Computed values

monoclinic Cs2HAsO4·2H2O in P21/c was studied in DFT-r2SCAN, where its elastic modulus c44 equals 12.9 GPa, its elastic modulus c55 equals 15.5 GPa, its elastic modulus c66 equals 6.3 GPa, its elastic modulus c15 equals 9.1 GPa, its elastic modulus c25 equals -2.2 GPa and its elastic modulus c35 equals 6.6 GPa.

Within DFT-r2SCAN, La4Zn3Ga in R-3m is found to have an elastic modulus c11 of 91.5 GPa, an elastic modulus c12 of 32.5 GPa, an elastic modulus c13 of 26.3 GPa, an elastic modulus c33 of 96.1 GPa, an elastic modulus c44 of 22.5 GPa and an elastic modulus c14 of -8.7 GPa.

orthorhombic Ir5In3 in Cmmm was studied in DFT-r2SCAN, where its elastic modulus c44 equals 113 GPa, its elastic modulus c55 equals 120 GPa and its elastic modulus c66 equals 104 GPa.

tetragonal BaCaMg2Ni in P4/mmm was studied in DFT-r2SCAN, where its elastic modulus c11 equals 65.2 GPa, its elastic modulus c12 equals 9.2 GPa, its elastic modulus c13 equals 16.2 GPa, its elastic modulus c33 equals 61.6 GPa, its elastic modulus c44 equals 16.0 GPa and its elastic modulus c66 equals 12.8 GPa.